Ca2VPt7P3 [I-4m2]
functional: r2SCAN meta-GGA
energy above hull: 0.0 meV/atom
cohesive energy: 5.46 eV/atom
states at Fermi level: 0.39 per eV per atom
unenhanced Sommerfeld coefficient: 12.1 mJ/(mol K²)
density: 12.12 g/cm³
formation energy with spin-orbit coupling: -0.913 eV/atom

Ti6C3S2 [C2/m], biaxial ε∥ = +1%, (100) plane
functional: PBEsol+DMFT
electronic heat capacity coefficient γ: 12.63 mJ/(mol K²)

Si–Al–B–O–N glass (24.9 at.% Si, 11.1 at.% Al, 3.6 at.% B, 38.1 at.% O and 22.4 at.% N)
functional: r2SCAN+rVV10
remark: a learned potential made the glass
vibrational entropy at 300 K: 1.46 k_B per atom
zero-point energy: 106 meV/atom

rock-salt SnSe [Fm-3m]
functional: GGA-PBEsol
mean linear thermal expansion coefficient at 300 K: 22.97 10⁻⁶/K
mean Grüneisen parameter at 300 K: 2.459
heat capacity at constant pressure at 300 K: 51.52 J/(mol K)
entropy at 298.15 K: 94.80 J/(mol K)
experimental value: SnSe (Pnma): standard entropy 86.2 J/(mol K) (298 K); SnSe (orthorhombic, Pnma): heat capacity 12.7 cal/(mol K) (300 K)

ZrNi2Sn [P63/mmc]
functional: PBEsol+DMFT
electronic heat capacity coefficient γ: 10.040 mJ/(mol K²)
experimental value: ZrNi2Sn (Heusler, Fm-3m): Sommerfeld coefficient 8.36 mJ/(mol K²)

CoIrTe6 [R-3]
functional: r2SCAN meta-GGA
energy above hull: 96 meV/atom
cohesive energy: 3.30 eV/atom
states at Fermi level: 0.37 per eV per atom
unenhanced Sommerfeld coefficient: 7.04 mJ/(mol K²)
density: 8.69 g/cm³
formation energy with spin-orbit coupling: -0.114 eV/atom

La2Ir3AuSn4 [P-4m2]
functional: r2SCAN meta-GGA
energy above hull: 47 meV/atom
cohesive energy: 5.22 eV/atom
states at Fermi level: 0.55 per eV per atom
unenhanced Sommerfeld coefficient: 12.9 mJ/(mol K²)
density: 11.24 g/cm³
formation energy with spin-orbit coupling: -0.645 eV/atom

AuAl2 with 1/7 substitution of Au atoms by Ag
functional: r2SCAN meta-GGA
volume change on forming from the elements: 10.29 %
heat of formation: -0.4129 eV/atom
energy above competing phases: 0.0037 eV/atom